Simulation summary

## iron cobalt carbide FeCo₂C [Pnma]
GGA-PBE results
conventional cell volume (16 atoms): 148.5 Å³

## Cr2P [Pnnm]
r²SCAN results
volume of the conventional unit cell (Z = 12): 478.8 Å³

## tantalum titanium carbide TaTiC₂ [P-6m2]
GGA-PBEsol results
conventional cell volume (4 atoms): 49.42 Å³

## CuBiO2 [R-3m]
DFT-LDA results
volume of the unit cell (hexagonal axes): 151.4 Å³
number of atoms in the cell: 12
volume per atom: 12.62 Å³

## GeTiO₄ [P312]
r²SCAN results
volume of the unit cell (Z = 2): 252.9 Å³

## KSb₃S₆ [C2/c]
r²SCAN results
cell volume (40 atoms): 1127 Å³

## K₄AsI [I4/mmm]
PET-OMAD-S (machine-learned potential) results
volume of the conventional unit cell (Z = 2): 512.0 Å³

## MgFeAl₆Si₂O₁₂(BO₃)₂ [Pmc2₁]
r²SCAN+U results
volume of the conventional unit cell: 658.2 Å³
number of formula units Z: 2
volume per atom: 10.97 Å³

## LiIn2BiS2 [I-4m2]
r²SCAN results
unit cell volume (Z = 2): 326.7 Å³
volume per atom: 27.22 Å³

## intermetallic NbCu [R-3m]
GGA-PBE results
cell volume V (hexagonal axes, 6 atoms): 93.02 Å³

## CsCl-type BeNi
revTPSS results
cell volume V (2 atoms): 17.21 Å³

## half-Heusler HfPtSn
r²SCAN results
unit cell volume (12 atoms): 255.4 Å³

## CdGa4Bi4S [R3m]
r²SCAN+rVV10 results
cell volume V (hexagonal axes): 906.6 Å³
number of formula units Z: 3

## Sn₅Ge₂C₃ [R3m]
DFT-LDA results
cell volume V (hexagonal axes, Z = 3): 613.0 Å³
volume per atom: 20.43 Å³

## 2H-tungsten diselenide [P6₃/mmc]
DFT-LDA results
cell volume (Z = 2): 116.8 Å³
volume per atom: 19.47 Å³

## Ag₂In₂Se₃S [C2]
GGA-PBE results
cell volume: 447.2 Å³
number of formula units Z: 2

## Cd₄Zn₂Te₅S [P1]
GGA-PBEsol results
unit-cell volume (Z = 1): 361.6 Å³
volume per atom: 30.13 Å³

## titanium cobalt palladium silicide TiCo₂PdSi₄ [Pm]
r²SCAN results
unit cell volume (Z = 1): 104.2 Å³

## LiCdAlTe3 [C2221]
r²SCAN+rVV10 results
conventional cell volume (Z = 4): 748.6 Å³

## Lu₃Te₂SeH₃ [R32]
r²SCAN results
volume of the conventional unit cell (hexagonal axes, Z = 3): 472.7 Å³

## intermetallic FePd₂ [P6₃/mmc]
r²SCAN results
volume of the unit cell: 84.96 Å³
number of atoms in the cell: 6

## Au2C3S3 [P-1]
PET-OMAD-S (machine-learned potential) results
volume of the unit cell: 282.5 Å³
number of atoms in the cell: 16

## barium copper zinc germanide BaCuZnGe₂ [I-4m2]
r²SCAN results
cell volume: 207.0 Å³
number of formula units Z: 2

## C₈H₆Cl₂N₂ [Pca2₁]
HSE06+D3 results
unit cell volume (72 atoms): 825.2 Å³